Calculated properties

cubic ZnSe(110) covered by tetragonal ZnF₂(100)
functional: r²SCAN+rVV10
work of separation per unit area: 0.660 J/m2
closest atomic contact across the interface: 1.97 Å
interface dipole: 0.261 eV

LaYSb (space group P4/nmm)
functional: r²SCAN
single-crystal elastic constant C33: 128.7 GPa
single-crystal elastic constant C44: 29.14 GPa
νH: 0.253
longitudinal wave speed cL in a polycrystal: 4.168 km/s
speed of sound (shear waves, polycrystal): 2.397 km/s
ΘD (elastic): 251.2 K

AuRb₃Si₄ (space group Pmmn)
functional: r²SCAN shifted to the HSE06 gap
a-axis refractive index at 589 nm: 3.03
RI at 589 nm (along b): 2.91
refractive index at 589 nm for light polarized along c: 3.94

pyrochlore Y2Hf2O7 (space group Fd-3m)
functional: DD-r²SCANH with spin-orbit coupling
calculated energy gap: 5.72 eV

Ag₃NbSe₂Te₂ (space group Cmm2)
functional: r²SCAN+rVV10 and r²SCAN
remark: signs depend on the cell's orientation
piezoelectric constant e15: -0.09 C m⁻²
piezoelectric constant e24: 0.10 C m⁻²
piezoelectric constant e31: -0.04 C m⁻²
piezoelectric constant e32: 0.10 C m⁻²
piezoelectric constant e33: 0.03 C m⁻²

Ag₂Al₄CuIr (space group P3m1)
functional: BEEF-vdW
formation enthalpy: -0.23 eV per atom

Pt₂ScSr (space group P4/mmm)
functional: r²SCAN
ωp: 5.59 eV
Fermi-surface rms average of vF: 7.06 ×10⁵ m/s
ρλ: 11.8 ×10⁻¹⁶ Ω m²
smallest principal plasma frequency: 5.31 eV
plasma frequency along the direction where it is highest: 5.72 eV
resistivity × MFP along the best axis: 11.7 ×10⁻¹⁶ Ω m²

MgTiIrAl (space group F-43m), interstitial H
functional: r²SCAN with HSE06 band edges
unpaired-electron count n_unp at a net charge of +1: 0.00
unpaired-electron count n_unp at a net charge of 0: 1

BMoW (space group Fmmm), (1 0 0) surface plane
functional: the study of adsorption in BEEF-vdW (on RPBE's structures)
σ_BEEF-vdW(ΔE_ads(H)): 0.06 eV
σ(E_ads) of CO from the BEEF-vdW ensemble: 0.30 eV
BEEF-vdW ensemble uncertainty in the adsorption energy difference between H and CO: 0.28 eV

FePt6Hg (space group P4/mmm)
functional: SevenNet-l3i5 (machine-learned potential)
Voigt–Reuss–Hill shear modulus: 66.26 GPa
Hill Young's modulus EH: 181.7 GPa
single-crystal elastic constant C11: 290.7 GPa
single-crystal elastic constant C12: 205.0 GPa
single-crystal elastic constant C13: 205.8 GPa
single-crystal elastic constant C33: 298.5 GPa

BBiS₄Sn (space group P2₁)
functional: r²SCAN and r²SCAN+rVV10
ε(0): 26.8

FeO₄V (space group I4̄)
functional: r²SCAN+U shifted to the HSE06 gap
index of refraction at 589 nm for light polarized perpendicular to the c-axis: 1.86
refractive index at 589 nm for light polarized along c: 1.88

CrInO₂ (space group R3̄m)
functional: MACE-MPA-0 (machine-learned potential)
single-crystal elastic constant C44: 28.05 GPa
νH: 0.294
longitudinal wave speed cL in a polycrystal: 5.810 km/s
speed of sound (shear waves, polycrystal): 3.140 km/s
ΘD (elastic): 438.7 K

O₈TaTe₂Y (space group Cmce)
functional: r²SCAN
calculated Eg^dir: 3.34 eV
calculated Eg (with SOC): 3.18 eV

BaCu₂Se₂ (space group Pnma), Mg on the Cu site, Wyck. 4c, x/a = 0.06, y/b = 0.25, z/c = 0.89
functional: HSE
remark: further charges may be stable
E(0/+) - E_VBM: 1.68 eV
E_CBM - E(0/+): 0.01 eV

rhombohedral Al₄C₃ (space group R3̄m), Be on the Al site, Wyck. 6c, x/a = 0, y/b = 0, z/c = 0.29
functional: HSE
E(−/0) - E_VBM: 0.09 eV
E_CBM - E(−/0): 2.07 eV

Bi₄CuIr₃Rh₄Se₈SnTe₃ (space group R3)
functional: HSE
calculated Eg^dir: 0.87 eV

Cu₂S₃Ti (space group C2/m)
functional: r²SCAN shifted to the HSE06 gap
calculated absorption onset energy minus bandgap: 0.28 eV
direct-transition absorption onset at α = 10 × 10⁴ cm⁻¹: 1.54 eV
α_dir(589 nm): 17 per μm
ideal solar cell efficiency η (thickness L = 0.5 μm, direct absorption): 24.1 %

Mg3Mn2Al18 (space group Fd-3m)
functional: r²SCAN
root-mean-square displacement of Mg along one axis at 298 K: 0.110 Å
root-mean-square displacement of Mn along one axis at 298 K: 0.071 Å
root-mean-square displacement of Al along one axis at 298 K: 0.088 Å

Fr₂S₃U (space group C2/m)
functional: r²SCAN+rVV10
convex hull distance ΔE_hull: 0.0 meV/atom
calculated density: 6.39 g/cm3

InS₃Sb (space group R3c)
functional: GGA-PBEsol
lowest zone-center optical phonon frequency (negative if imaginary): 51.31 cm⁻¹
relative permittivity εr (electronic contribution, averaged over directions): 11.75
directionally averaged long-wavelength refractive index: 3.428

Ba₂MnS₃ (space group Pnma), temperature: 600 K
functional: r²SCAN+rVV10
median phonon MFP for thermal transport: 20 nm
median group velocity of heat-carrying phonons: 2.2 km/s
median heat-carrier lifetime: 7.5 ps

CoIn₆La (space group P4/mmm)
functional: GGA-PBEsol
formation enthalpy: -0.19 eV per atom

corundum-type Mg4Ta2O9 (space group P-3c1), Ta on Mg's site, site 4d at 1/3 2/3 0.31, in the growth that favours it most
functional: r²SCAN with HSE06 band edges
defect formation energy ΔHD,q (q = -3, EF = EV): 19.36 eV